First-principles data

Within r²SCAN, Ge8Se7Te in C2/m is found to have a unit cell volume of 726.2 Å³ and a number of formula units Z of 2. Within LDA, SnZnTe2 in I4/mcm is found to have a unit cell volume of 405.4 Å³, a number of atoms in the cell of 16 and a volume per atom of 25.34 Å³. Within MACE-MPA-0 (machine-learned potential), Sn$_2$SiGeO$_8$ in Pmmm, no. 47 is found to have a unit cell volume of 129.6 Å³ and a number of formula units Z of 1. ZrCl$_4$ in Fdd2, no. 43 was studied in r2SCAN+D4, where its unit cell volume equals 1046 Å³ and its number of atoms in the cell equals 40. HfZrAs$_4$ in Pmn2$_1$, no. 31 was studied in MACE-MPA-0 (machine-learned potential), where its unit cell volume equals 227.6 Å³, its number of formula units Z equals 2 and its volume per atom equals 18.97 Å³. FeV$_3$N$_4$ in P-6m2, no. 187 was studied in r²SCAN, where its unit cell volume equals 135.5 Å³ and its number of formula units Z equals 2. SrSb$_4$ in P2$_1$/c, no. 14 was studied in GGA-PBEsol, where its unit cell volume (10 atoms) equals 383.5 Å³. Cu$_{15}$Mg$_8$GeO$_{32}$ in P1, no. 1 was studied in r2SCAN+U, where its unit cell volume (56 atoms) equals 621.0 Å³. HfVB$_4$ in P6/mmm, no. 191 was studied in r²SCAN, where its unit cell volume equals 52.92 Å³ and its number of atoms in the cell equals 6. Within r²SCAN, Au3SbS3 in R3c is found to have a unit cell volume (hexagonal axes) of 962.6 Å³ and a number of atoms in the cell of 42. Sm$_5$MgBi$_3$ in P6$_3$/mcm, no. 193 was studied in r²SCAN, where its unit cell volume equals 523.4 Å³ and its number of atoms in the cell equals 18. YTaRu2 in P4/mmm was studied in r²SCAN, where its unit cell volume (4 atoms) equals 70.28 Å³. Within GGA-PBEsol, Ba2SrCaS4 in P2/m is found to have a unit cell volume of 223.8 Å³, a number of atoms in the cell of 8 and a volume per atom of 27.98 Å³. Au$_5$Ni in P4/mmm, no. 123 was studied in HSE, where its unit cell volume equals 98.04 Å³ and its number of formula units Z equals 1. Within LDA, TaWRu$_4$Pt$_2$ in C2/m, no. 12 is found to have a unit cell volume (16 atoms) of 226.4 Å³. CoTe in P6$_3$/mmc, no. 194 was studied in GGA-PBEsol, where its unit cell volume equals 66.84 Å³, its number of formula units Z equals 2 and its volume per atom equals 16.71 Å³.